Mg2WTeO8 in P2; DFT (PBEsol); mixing energy relative to MgWO4 and MgTeO4 in the P2/c structure: -3.079 meV per atom